crystal	space group	system	method	remark	result
Au₈Mg₂Ca	C2/m	-	r2SCAN meta-GGA	-	incompressibility 105 GPa
Hf3Si5Ge	C2	on the lattice of Ti3Si5Ge	DFT (PBEsol)	-	incompressibility 240 GPa
SrHgCdF6	P-31c	-	r2SCAN meta-GGA	-	Hg 5d orbital occupancy per atom 9.9; DOS-weighted average of E − E_VBM over occupied Hg 5d states -3.41 eV; Cd 4d orbital occupancy per atom 10; DOS-weighted average of E − E_VBM over occupied Cd 4d states -4.98 eV; F 2p orbital occupancy per atom 5.8; DOS-weighted average of E − E_VBM over occupied F 2p states -1.88 eV
CoYSi	I4/mmm	-	r2SCAN meta-GGA	-	largest spin magnetic moment in an atom-centered sphere 0.90 Bohr magnetons; energy of the lowest competing magnetic order relative to the lowest altermagnetic order -117 meV per magnetic atom
Zn₄PtLa	Pmma	-	r2SCAN meta-GGA	-	small-sphere absorption in water over the 400–700 nm range 20 μm²/μm³; small-sphere absorption in water over the 700–1350 nm range 6.0 μm²/μm³
Fr2RbYbCl6	Fm-3m	-	HSE06 hybrid DFT	-	calculated Eg 3.89 eV
Ni₂Ru₂MoTaSi₆	Cm	-	r2SCAN meta-GGA	-	ΔHf -0.29 eV/atom
Zn₂Ag₂Cl₇	C2/m	-	r2SCAN+rVV10	-	effective mass of electrons 2.20 m_e
Mo₃Ge (110)/BeTe (110)	-	-	r2SCAN+rVV10	this method failed a lab check: work of separation	interface separation energy 2.16 J m⁻²
W (111)/ML PtS₂ junction	-	-	r2SCAN+rVV10 with HSE06 band edges	the sheet didn't stay whole; this method failed a lab check: a barrier's change between two contacts, against spectra	n-type SBH 1.857 eV; p-type SBH 0.793 eV
HfAu3	Pmmn	-	r2SCAN meta-GGA	-	total magnetic moment per atom 0.00 Bohr magnetons per atom
BaLaAgSe2S	Cmcm	F on Se's site	r2SCAN+rVV10 with HSE06 band edges	further charges may be stable	ZPL (h⁺ capture at q = -1) 2.11 eV; E_rel (h⁺ capture at q = -1) 0.61 eV; avg. phonon energy (h⁺ capture at q = -1) 20 meV; lower limit on the Huang–Rhys factor for hole capture by a center of charge -1 30.2; classical barrier height Eb for nonradiative h⁺ capture at q = -1 0.91 eV; vertical emission energy for radiative hole capture by the -1 state 1.49 eV
K₃CsH₄S₄	R3m	-	HSE06 hybrid DFT	-	calculated Eg 4.16 eV
TiIr/diamond (001)	-	-	r2SCAN meta-GGA	-	specific interfacial energy 3.60 J m⁻²
Ga₅Ir₆Sc	Cmmm	-	r2SCAN meta-GGA	-	imaginary part of the interband dielectric function at 0.5 eV 30; imaginary part of the interband dielectric function at 0.75 eV 30; imaginary part of the interband dielectric function at 1 eV 27; imaginary part of the interband dielectric function at 1.25 eV 22; imaginary part of the interband dielectric function at 1.5 eV 18; imaginary part of the interband dielectric function at 2 eV 17
ZrGeO4	I41/amd	-1% biaxial strain in the (001) plane	DFT (PBEsol)	-	lowest zone-centre optic mode frequency (negative when imaginary) 81.07 cm-1; direction-averaged lattice contribution to the thermal conductivity at 300 K 12.79 W/m·K; 300 K lattice thermal conductivity (LTC) transverse to the c axis 12.33 W/m·K; c-axis κ_lat at 300 K 13.72 W/m·K; orientation-averaged phonon thermal conductivity at 300 K for isotopically pure material 12.97 W/m·K
ordered Ge₀.₂₅Si₀.₇₅	I4̄2d	(100) face	r2SCAN meta-GGA	-	surface ionisation energy 5.09 eV
Cu₂Ni₃Co₅	Amm2	-	EAM (force field)	without LO-TO splitting	highest Γ-point phonon frequency 308 cm-1
Br3F	Cmc21	at 4 GPa	HSE06+BSE	-	binding energy of the lowest Q = 0 exciton 0.955 eV
AuTi₂B₂	Cmmm	-	DFT (PBEsol)	without LO-TO splitting	highest Γ-point phonon frequency 837 cm-1
NiFr₂F₅	P4/mmm	-	r2SCAN+U	-	average on-site plus induced spin moment μs per Ni 1 Bohr magnetons
BiLaCs₂Se₄	P2/m	-	r2SCAN shifted to the HSE06 gap + SOC	-	refractive index at 589 nm nearly normal to the ab plane 2.87; n (λ = 589 nm, E at 8° to a) 3.23; n (E ∥ b, λ = 589 nm) 3.43
Ag₂Ca	Imma	-	r2SCAN meta-GGA	-	elastic compliance constant s11 at T = 0 K 23.4 1/TPa; elastic compliance constant s22 at T = 0 K 17.4 1/TPa; elastic compliance constant s33 at T = 0 K 25.6 1/TPa; elastic compliance constant s12 at T = 0 K -2.05 1/TPa; elastic compliance constant s13 at T = 0 K -16.1 1/TPa; elastic compliance constant s23 at T = 0 K -5.55 1/TPa
Ag₂S₂O₇	P1̄	(010) face, O-terminated, with O beneath, from the bulk band edges	r2SCAN meta-GGA	-	surface ionisation energy 7.28 eV
MnPS₃	P3̄1m	-	r2SCAN+rVV10	-	frequency of the highest phonon mode 604 cm-1; ωLO,max at Γ 598 cm-1; average phonon frequency 259 cm-1; Debye temperature from the mean lattice vibrational frequency 497 K; largest frequency gap in the phonon band structure 113 cm-1; energy of zero-point lattice vibrations 48.2 meV/atom
Zr₆C₂O₃N	C2/m	-	r2SCAN meta-GGA	-	ε′(633 nm) -5.1; ε″(633 nm) 15
WCrO₄	Cmmm	(111) face, terminated by 2 O, with CrW beneath, from the bulk band edges	r2SCAN+U	-	CBM depth below vacuum 4.66 eV
RbLaO₂ (101̄4)/hexagonal GaN (112̄0)	-	-	r2SCAN+rVV10	-	interface separation energy 1.63 J m⁻²; closest atomic contact across the interface 1.93 angstrom; interface dipole -3.33 eV
Au8Si	I4/mmm	-	r2SCAN meta-GGA	elastically unstable	density 17.1 g cm⁻³
SnCd₂GeAs₄	I4̄	-	r2SCAN+rVV10	-	total magnetic moment per atom 0.00 Bohr magnetons per atom
FeBiSbO₆	P3̄	-	r2SCAN+U	-	fractional change in magnetic moment per fractional change in volume -0.02; B 153 GPa
2H-WSe₂	-	point defect Ta_W, at the allowed chemical potentials that minimize its formation energy	r2SCAN+rVV10 with HSE06 band edges	-	defect formation energy at mid-gap -0.41 eV